Simulation summary

Q: What does HSE06 + spin-orbit coupling give for electrons as charge carriers in BaPF7 (space group No. 2)?
A: The Seebeck coefficient (1e+18 cm⁻³ doping, 900 K) is -571 μV/K, the Seebeck coefficient (1e+19 cm⁻³ doping, 900 K) is -374 μV/K and the Seebeck coefficient (1e+20 cm⁻³ doping, 900 K) is -186 μV/K.

Task: estimate the Boltzmann equation in PET-MAD, on a structure that the potential relaxed and DFT didn't result for ThSrAs2 (space group No. 227) (temperature: 300, grain: 50).
Answer: directionally averaged lattice contribution to the thermal conductivity at 300 K (MLFF + BTE) 3.59 W/m-K, lattice thermal conductivity along the most conductive direction at 300 K from the Boltzmann transport equation with a machine-learned potential 3.59 W/m-K, lattice thermal conductivity along the least conductive direction at 300 K (BTE, machine-learned potential) 3.59 W/m-K, κL anisotropy (max/min) at 300 K from the phonon BTE with an ML potential 1.00, direction-averaged LTC in the isotopically pure limit at 300 K (MLP-based phonon BTE) 3.61 W/m-K and mean frequency-normalised phonon linewidth at 300 K from MLIP-based Boltzmann transport 0.70 %

Q: What does r2SCAN give for CaC2O2N2 (space group No. 161)?
A: The vibrational contribution to the free energy at 50 K is 123 meV/atom, the vibrational contribution to the free energy at 100 K is 122 meV/atom, the vibrational contribution to the free energy at 200 K is 114 meV/atom, the vibrational contribution to the free energy at 298 K is 102 meV/atom, the vibrational contribution to the free energy at 600 K is 38 meV/atom and the vibrational contribution to the free energy at 1000 K is -94 meV/atom.

Task: estimate the r2SCAN+rVV10 shifted to the HSE06 gap result for SnMg2Tl3Cl9 (space group No. 164).
Answer: RI at 589 nm (polarization ⊥ c) 2.01 and refractive index for 589 nm light polarised parallel to the c-axis 2.03

Q: What does r2SCAN give for Zr6P2S (space group No. 12)?
A: The bulk resistivity times mean free path along the axis where the product is largest is 24.1 ×10⁻¹⁶ Ω m².

Q: What does r2SCAN+rVV10 with HSE06 band edges give for a Pd(001)/rock salt-type LiCl(001) stack?
A: The electron Schottky barrier is 4.15 eV.

Q: What does r2SCAN give for BaZn2GaSn (space group I4mm)?
A: The zz component of the Ba electric-field-gradient tensor in its principal axis system is 4.11 ×10²¹ V/m², the electric field gradient asymmetry η at the barium nucleus is 0.00, the Ba quadrupolar coupling constant CQ (absolute value) is 23.5 MHz, the Ba NQR frequency ν_NQR (highest line) is 11.7 MHz, the zz component of the Zn electric-field-gradient tensor in its principal axis system is -2.84 ×10²¹ V/m² and the electric field gradient asymmetry η at the zinc nucleus is 0.28.

Q: What does r2SCAN give for Cu6Ti2HfMg3 (space group No. 65)?
A: The enthalpy of formation is -0.08 eV per atom.

Q: What does r2SCAN give for AgAuMgSr (space group No. 160)?
A: The basal-plane ρλ is 11.09 10⁻¹⁶ Ω m² and the (ρλ)_c is 23.43 10⁻¹⁶ Ω m².

Task: estimate the r2SCAN result for Cu3AuS2 (space group P1).
Answer: mh* at 24° from [1−10] 0.29 mₑ, mh* at 15° from [110] 0.87 mₑ and hole effective mass at 11° from the c axis 1.6 mₑ

Q: What does r2SCAN give for AlPd4Mn3 (space group No. 139)?
A: The Pd local moment is 0.10 μB and the Al local moment is -0.04 μB.

Task: estimate the r2SCAN result for N8H8NaRhO12 (space group No. 202).
Answer: zz component of the O electric-field-gradient tensor in its principal axis system -20.6 ×10²¹ V/m², electric field gradient asymmetry η at the oxygen nucleus 0.62, O quadrupolar coupling constant CQ (absolute value) 12.7 MHz and O NQR frequency ν_NQR (highest line) 3.59 MHz

Q: What does HSE06 give for interstitial H in Sr3AlAs3 (space group Cmce)?
A: The transition level ε(+/−) measured from the VBM is 1.09 eV and the transition level ε(+/−) measured down from the CBM is 0.49 eV.

Q: What does r2SCAN give for AmCuSe2 (space group No. 156)?
A: The Cu local moment is -0.11 μB and the Am local moment is 6.06 μB.

Q: What does PBEsol give for RuMn3N (space group No. 115)?
A: The atomic volume is 10.6 A^3/atom.

Q: What does r2SCAN+rVV10 give for TcCuCsBr6 (space group No. 149)?
A: The average Bader charge of Cs is 0.87 e, the average Bader charge of Cu is 0.67 e, the average Bader charge of Tc is 1.39 e and the average Bader charge of Br is -0.49 e.

Task: estimate the r2SCAN result for Au4Ba2Ge3Sb (space group No. 115).
Answer: bulk resistivity times mean free path along the axis where the product is largest 41.8 ×10⁻¹⁶ Ω m²

Q: What does HSE06 give for monoclinic W3Gd2O12?
A: The calculated min. direct gap is 5.30 eV and the calculated E_gap with SO coupling is 5.21 eV.

Q: What does r2SCAN give for In3Hf5 (space group No. 123)?
A: The 450 nm reflectance is 49 %, the 550 nm reflectance is 53 %, the 633 nm reflectance is 53 % and the 650 nm reflectance is 52 %.

Task: estimate the r2SCAN result for AuPd2Ti (space group No. 59).
Answer: average Bader charge of Ti 1.59 e, average Bader charge of Pd -0.45 e and average Bader charge of Au -0.68 e

Q: What does r2SCAN+rVV10 give for amorphous Ta0.43Y0.35Hf0.22O2.04 (remark: a learned potential made the glass)?
A: The density is 7.513 g/cc, the E is 115.813 GPa, the average cation CN is 6.315, the average nearest-neighbor bond length is 2.134 Å and the E_form is -3.477 eV per atom.

Task: estimate the r2SCAN result for cerussite (PbCO3) (space group Pnma).
Answer: single-crystal elastic constant C44 24.2 GPa, single-crystal elastic constant C55 27.8 GPa and single-crystal elastic constant C66 19.1 GPa

Task: estimate the r2SCAN+rVV10 result for C11H16Cl2N2OPdS (space group No. 2).
Answer: hull distance 242 meV/atom, cohesive energy 4.44 eV per atom and density 2.00 g/cc

Task: estimate the HSE06+D3 result for KV2O13I3 (space group No. 46).
Answer: calculated min. direct gap 2.74 eV